Simulation summary

Formula & Symmetry & Case & Functional & Remark & Result \\
\hline
InAuSn & I4/mmm, tetragonal & - & DFT-LDA & - & DOS within ~0.2 eV of E$_{F}$ 0.435 states/eV per atom \\
Eu2BiSb2 & Immm & - & BEEF-vdW & - & DOS within ~0.2 eV of E$_{F}$ 1.222 states/eV per atom; spin polarization P close to the Fermi level 71.30 %; largest on-site spin moment 6.575 μB \\
Hf$_{4}$InGaC$_{2}$ & R$\bar{3}$m, rhombohedral & - & vdW-DF3-opt2 & - & DOS within ~0.2 eV of E$_{F}$ 0.269 states/eV per atom \\
Zr$_{2}$Co$_{2}$Al & P4/mbm, tetragonal & (1 0 0) slab, 10.3 Å film & DFT (PBEsol) & - & DOS within ~0.2 eV of E$_{F}$ 0.868 states/eV per atom \\
LaZn$_{2}$As$_{2}$ & P$\bar{3}$m1, trigonal & (10$\bar{1}$1) slab, 9.7 Å film & r2SCAN meta-GGA & - & DOS within ~0.2 eV of E$_{F}$ 0.416 states/eV per atom \\
LaFeSi & P4/nmm, tetragonal & - & DFT-LDA & - & DOS within ~0.2 eV of E$_{F}$ 0.905 states/eV per atom \\
Lu6AlGaN2 & Fm-3m & on the lattice of Sc6AlGaN2 & rMS-RPBEl & - & DOS within ~0.2 eV of E$_{F}$ 0.314 states/eV per atom \\
LaTiGe & P4/nmm, tetragonal & - & HSE06 hybrid DFT & - & DOS within ~0.2 eV of E$_{F}$ 0.628 states/eV per atom; spin polarization P close to the Fermi level -27.29 %; largest on-site spin moment 0.880 μB \\
WTi$_{2}$Mo$_{2}$C$_{5}$ & R3m, rhombohedral & - & DFT (PBEsol) & - & DOS within ~0.2 eV of E$_{F}$ 0.468 states/eV per atom \\
CuZnAs & Cmcm, orthorhombic & - & r2SCAN meta-GGA & - & DOS within ~0.2 eV of E$_{F}$ 0.325 states/eV per atom \\
Co3Zn & P4/mmm & - & DFT (PBEsol) & - & DOS within ~0.2 eV of E$_{F}$ 1.152 states/eV per atom; mean Fermi speed 2.577 10⁵ m/s; spin polarization P close to the Fermi level -67.67 %; Hill shear modulus 85.72 GPa; Hill-averaged Young's modulus 224.3 GPa; c$_{11}$ 317.7 GPa \\
Co$_{2}$HfSi$_{2}$ & I4/mmm, tetragonal & +1.5% biaxial strain in the (100) plane & r2SCAN meta-GGA & - & DOS within ~0.2 eV of E$_{F}$ 0.423 states/eV per atom; orientationally averaged unscreened plasma frequency 4.475 eV; directionally averaged resistivity–mean free path product 12.94 10⁻¹⁶ Ω m²; strain energy 6.724 meV per atom; mean in-plane normal stress in the tension-positive convention 5.414 GPa \\
ZrPt$_{3}$Ge$_{2}$Si$_{2}$ & Pm, monoclinic & - & DFT (PBEsol) & - & DOS within ~0.2 eV of E$_{F}$ 0.384 states/eV per atom; Hill shear modulus 46.08 GPa; Hill-averaged Young's modulus 125.0 GPa; polycrystalline Poisson's ratio ν (Hill average) 0.356; isotropic aggregate V$_{P}$ 4.373 km s⁻¹; v$_{t}$ (polycrystal) 2.068 km s⁻¹ \\
MoPd3 & Pmmn & - & DFT (PBEsol) & - & DOS within ~0.2 eV of E$_{F}$ 0.740 states/eV per atom; Hill shear modulus 89.73 GPa; Hill-averaged Young's modulus 239.6 GPa; polycrystalline Poisson's ratio ν (Hill average) 0.335; isotropic aggregate V$_{P}$ 5.523 km s⁻¹; v$_{t}$ (polycrystal) 2.750 km s⁻¹ \\
Sr$_{2}$Zn$_{2}$Al & Immm, orthorhombic & - & DFT-LDA & - & DOS within ~0.2 eV of E$_{F}$ 0.611 states/eV per atom \\
UIr2Ge2 & I4/mmm & - & HSEsol & not the ground state & DOS within ~0.2 eV of E$_{F}$ 0.279 states/eV per atom; spin polarization P close to the Fermi level -7.72 %; largest on-site spin moment 2.065 μB \\
GaB3N3As & R3m & - & DFT (PBEsol) & - & DOS within ~0.2 eV of E$_{F}$ 0.081 states/eV per atom \\
MgZr4N5 & Immm & -1.5% biaxial strain in the (001) plane & r2SCAN+SOC & - & DOS within ~0.2 eV of E$_{F}$ 0.234 states/eV per atom; strain energy 8.913 meV per atom; mean in-plane normal stress in the tension-positive convention -8.225 GPa \\
Ti$_{4}$GaSn & P$\bar{6}$m2, hexagonal & - & LAK & - & DOS within ~0.2 eV of E$_{F}$ 0.832 states/eV per atom \\
Ta$_{2}$Re$_{7}$ & P$\bar{3}$m1, trigonal & - & optB88-vdW & - & DOS within ~0.2 eV of E$_{F}$ 0.801 states/eV per atom \\
Fe3C & P6322 & -1.5% biaxial strain in the (0001) plane & SCAN & - & DOS within ~0.2 eV of E$_{F}$ 0.537 states/eV per atom; spin polarization P close to the Fermi level -28.81 %; largest on-site spin moment 2.303 μB \\
Ti$_{3}$Pd$_{2}$ & P4/mmm, tetragonal & - & DFT (PBEsol) & - & DOS within ~0.2 eV of E$_{F}$ 1.126 states/eV per atom; largest on-site spin moment 0.000 μB \\
SrMoAsO$_{2}$ & P4/mmm, tetragonal & - & WC & - & DOS within ~0.2 eV of E$_{F}$ 0.362 states/eV per atom \\
Ni$_{5}$Ga$_{4}$Al & P4/mmm, tetragonal & - & HSE12s & - & DOS within ~0.2 eV of E$_{F}$ 0.262 states/eV per atom \\
YRu$_{2}$GeSi & I4mm, tetragonal & +1% biaxial strain in the (001) plane & optB86b-vdW & doubtful: the average over energy may be far from the value at the Fermi level itself, and can even change the other way & DOS within ~0.2 eV of E$_{F}$ 0.503 states/eV per atom \\
In & I4/mmm & - & r2SCAN+rVV10 & - & DOS within ~0.2 eV of E$_{F}$ 0.424 states/eV per atom; mean Fermi speed 15.93 10⁵ m/s \\
ZrZnNi$_{4}$ & F$\bar{4}$3m, cubic & at 2.5 GPa & DFT-LDA & - & DOS within ~0.2 eV of E$_{F}$ 0.608 states/eV per atom \\
Y$_{3}$ScIr$_{4}$ & P4/mmm, tetragonal & - & HSE06 hybrid DFT & doubtful & DOS within ~0.2 eV of E$_{F}$ 0.240 states/eV per atom \\
Ca$_{2}$HfZrSb$_{4}$ & P2/m, monoclinic & - & HSE06 hybrid DFT & - & DOS within ~0.2 eV of E$_{F}$ 0.149 states/eV per atom \\
Sc4Au3In & R-3m & at 4.5 GPa & rMS-RPBEl & - & DOS within ~0.2 eV of E$_{F}$ 0.639 states/eV per atom \\
L12 TiRh$_{3}$ & - & +5.4% shear strain between [110] and [001] & r2SCAN meta-GGA & - & DOS within ~0.2 eV of E$_{F}$ 0.880 states/eV per atom; mean Fermi speed 4.169 10⁵ m/s; strain energy 22.53 meV per atom; shear stress τ 9.606 GPa \\
La$_{2}$PTe & P4/mmm, tetragonal & - & HISS+SOC & - & DOS within ~0.2 eV of E$_{F}$ 0.282 states/eV per atom; mean Fermi speed 8.811 10⁵ m/s \\